DFT results

PET-OMat-S (machine-learned potential) run on Cs2PbClBr5 (I4mm) finished: unit cell volume (18 atoms) = 718.6 Å³, volume per atom = 39.92 Å³
DFT-HSE06 run on FeIrRh₃ (#8) (remark: not the ground state) finished: conventional cell volume = 135.8 Å³, number of atoms in the cell = 10
DFT-HSE06 run on TaNbAs2P2 (P1) finished: cell volume V = 100.6 Å³, number of formula units Z = 1, volume per atom = 16.77 Å³
MACE-MPA-0 (machine-learned potential) run on YTaN₂O (#154) finished: unit cell volume = 191.2 Å³, number of atoms in the cell = 15
DFT (LDA) run on K5Sr2P3 (Fmmm) finished: volume of the unit cell (40 atoms) = 1242 Å³
DFT-HSE06 run on ordered Mg₀.₅Hg₀.₅GeAs₂ (#82) finished: cell volume V = 399.8 Å³, number of atoms in the cell = 16
DFT-r2SCAN run on (PH₄)(HF₂) (#113) finished: volume of the unit cell (Z = 2) = 149.0 Å³, volume per atom = 9.310 Å³
DFT-r2SCAN run on Ti3Os (Pm-3n) finished: cell volume V (Z = 2) = 125.0 Å³
DFT-PBE run on Al4Sb3As (Amm2) finished: cell volume V = 456.2 Å³, number of formula units Z = 2, volume per atom = 28.51 Å³
DFT-r2SCAN run on K₃AuSi₄ (#59) finished: volume of the unit cell = 466.1 Å³, number of atoms in the cell = 16
DFT-r2SCAN run on KCoTaSe3 (P21/m) finished: unit cell volume = 276.1 Å³, number of atoms in the cell = 12, volume per atom = 23.01 Å³
r2SCAN+rVV10 run on Rb₂AgNbSe₄ (#70) finished: volume of the conventional unit cell (64 atoms) = 2021 Å³